DFT results

[HSE06] amorphous HfO₂, Cr substitutional on Hf (Cr_Hf), site-averaged (remark: this method missed its lab check; a learned potential made the glass): vertical (Franck–Condon) -1 → 0 transition level above the VBM = 0.54 eV, vertical trap depth below the conduction band edge for q = -1 → 0 = 5.07 eV, vertical (Franck–Condon) -1 → -2 transition level above the VBM = 5.46 eV, vertical trap depth below the conduction band edge for q = -1 → -2 = 0.16 eV, vertical (Franck–Condon) -2 → -1 transition level above the VBM = 2.17 eV, vertical trap depth below the conduction band edge for q = -2 → -1 = 3.45 eV
[r2SCAN+rVV10] bcc Nb(110)/orthorhombic Sb₂S₃(100) interface: closest atomic contact across the interface = 2.38 angstrom, interfacial dipole shift = -0.16 eV
[r2SCAN+rVV10] lanthanum [Im3̄m]: formation energy per atom = 0.11 eV atom⁻¹
[r2SCAN] LaCoZr₂N₄ [Cmcm]: PDOS(E_F) of lanthanum 5d orbitals per eV per atom of La = 0.11, PDOS(E_F) of lanthanum 4f orbitals per eV per atom of La = 0.046, PDOS(E_F) of cobalt 3d orbitals per eV per atom of Co = 0.50, PDOS(E_F) of zirconium 4d orbitals per eV per atom of Zr = 0.20, PDOS(E_F) of nitrogen 2p orbitals per eV per atom of N = 0.061
[r2SCAN] KBa₆Sr₈Gd(O₂)₁₆ [P1]: shear modulus G = 32 GPa, Young's modulus = 84 GPa
[r2SCAN] hafnium oxide phosphate [Cmce]: max. phonon frequency = 1302 cm^-1, mean vibrational frequency = 481 cm^-1, Debye characteristic temperature from the first moment of the phonon spectrum = 922 K, largest phonon DOS gap = 97 cm^-1, vibrational energy at 0 K = 89.4 meV per atom, specific heat at constant volume at 298 K = 0.382 J g⁻¹ K⁻¹
[r2SCAN+D3(BJ)] TiPt2S2Se4 [P3m1], -1.5% biaxial strain in the (0001) plane, other dimensions held: lowest q = 0 optical phonon frequency ν_opt (minus sign if imaginary) = 28.70 cm^-1
[r2SCAN+rVV10] CsGaS₃ [P2₁/c], T = 300 K: 50% thermal conductivity accumulation frequency = 29 cm^-1, 90% thermal conductivity accumulation frequency = 125 cm^-1